We ran r2SCAN+rVV10 on Ba2Sb (#194) and found that its volume of the conventional unit cell (6 atoms) is 232.4 Å³.
We ran LDA on Pb2HgS3 (#71) and found that its volume of the unit cell is 276.0 Å³, its number of formula units Z is 2 and its volume per atom is 23.00 Å³.
When Ta3Sb (Pm-3n) is calculated with PBE, the volume of the conventional unit cell is 148.5 Å³ and the number of atoms in the cell is 8.
When La2Ni3Sn (P-6m2) is calculated with r2SCAN, the unit cell volume is 130.6 Å³ and the number of atoms in the cell is 6.
When Mg3Cu2 (#12) is calculated with LDA, the unit cell volume (20 atoms) is 324.2 Å³ and the volume per atom is 16.21 Å³.
We ran r2SCAN on Sr2HfGeO6 (#87) and found that its unit-cell volume (20 atoms) is 246.2 Å³ and its volume per atom is 12.31 Å³.
When PdAg2F6 (P-31m) is calculated with PET-MAD-S 1.6 (machine-learned potential), the unit cell volume (9 atoms) is 127.9 Å³.
When stishovite (SiO2) is calculated with MACE-MPA-0 (machine-learned potential), the cell volume V is 48.73 Å³ and the number of formula units Z is 2.
We ran r2SCAN+rVV10 on TiBiH (#129) and found that its conventional cell volume (Z = 2) is 101.0 Å³.
We ran r2SCAN on CaMn3Si2 (#191) and found that its unit cell volume is 98.40 Å³ and its number of atoms in the cell is 6.
We ran PBEsol on Ti5VAg8 (Cmmm) (remark: not the ground state) and found that its volume of the unit cell is 456.3 Å³ and its number of atoms in the cell is 28.
We ran r2SCAN on Eu5Sn3H (I4/mcm) and found that its unit cell volume (36 atoms) is 1075 Å³.